r²SCAN run on beta-Si3N4 [P6_3/m, no. 176], pair made of the oxygen interstitial and the hydrogen interstitial finished: E_b for H_i⁺ + O_i⁰ → (H_i–O_i)⁺ (positive means attraction) = 0.41 eV
HSE06 run on baddeleyite-type HfO2, pair made of a calcium atom occupying a hafnium lattice site and a barium atom occupying a hafnium lattice site (remark: the host may rearrange around Ba_Hf–Ca_Hf(-2); the host may rearrange around Ba_Hf(0)) finished: E_b for Ba_Hf⁰ + Ca_Hf²⁻ → (Ba_Hf–Ca_Hf)²⁻ (positive means attraction) = 1.01 eV
HSE06 run on α-Al2O3 [R-3c], Ga on Al's site next to Ti on Al's site finished: E_b for Ga_Al⁰ + Ti_Al⁺ → (Ga_Al–Ti_Al)⁺ (positive means attraction) = 0.05 eV, E_b for Ga_Al⁰ + Ti_Al⁰ → (Ga_Al–Ti_Al)⁰ (positive means attraction) = 0.04 eV, E_b for Ga_Al⁰ + Ti_Al⁻ → (Ga_Al–Ti_Al)⁻ (positive means attraction) = 0.03 eV
HSE06 run on 4H-SiC [P6_3mc, no. 186], pair made of a vanadium atom occupying a silicon lattice site and an arsenic atom occupying a silicon lattice site finished: E_b for p-type limit, E_F = E_v (positive means attraction) = -0.47 eV, E_b for E_F = E_v + E_g/2 (positive means attraction) = 0.07 eV, E_b for n-type limit, E_F = E_c (positive means attraction) = 0.46 eV, E_b for neutral pair from neutral constituents (positive means attraction) = 1.64 eV
HSE06 run on ZrHfO4 [Pc, no. 7], pair made of a scandium atom occupying a hafnium lattice site and a magnesium atom occupying a hafnium lattice site, atomically ordered alloy finished: E_b for E_F = E_v + E_g/2 (positive means attraction) = -0.28 eV, E_b for n-type limit, E_F = E_c (positive means attraction) = -0.28 eV
HSE06 run on monoclinic ZrO2 [P21/c], Sr on Zr's site next to Sr on Zr's site (remark: the host may rearrange around Sr_Zr–Sr_Zr(0); the host may rearrange around Sr_Zr(0)) finished: E_b for neutral pair from neutral constituents (positive means attraction) = 1.41 eV
r²SCAN run on cubic GaAs, pair made of a copper atom occupying a gallium lattice site and an arsenic-on-gallium antisite finished: E_b for As_Ga²⁺ + Cu_Ga⁻ → (As_Ga–Cu_Ga)⁺ (positive means attraction) = 0.80 eV, E_b for As_Ga⁺ + Cu_Ga⁻ → (As_Ga–Cu_Ga)⁰ (positive means attraction) = 1.01 eV, E_b for As_Ga⁺ + Cu_Ga²⁻ → (As_Ga–Cu_Ga)⁻ (positive means attraction) = 0.66 eV
HSE06 run on cubic Y2O3, pair made of a vacancy on the yttrium sublattice and a germanium atom occupying an yttrium lattice site (remark: Ge_Y–v_Y(+2) can rearrange into a lower defect; the host may rearrange around Ge_Y–v_Y(+2); a lower state of Ge_Y–v_Y(+2) may be missing; the host may rearrange around v_Y(+2); a lower state of v_Y(+2) may be missing) finished: E_b for Fermi level at the host's own trapped hole's level (positive means attraction) = 0.40 eV
r²SCAN run on wurtzite GaN, pair made of the lithium interstitial and a lithium atom occupying a gallium lattice site finished: E_b for Li_Ga⁻ + Li_i⁺ → (Li_Ga–Li_i)⁰ (positive means attraction) = 1.22 eV, E_b for Li_Ga²⁻ + Li_i⁺ → (Li_Ga–Li_i)⁻ (positive means attraction) = 1.72 eV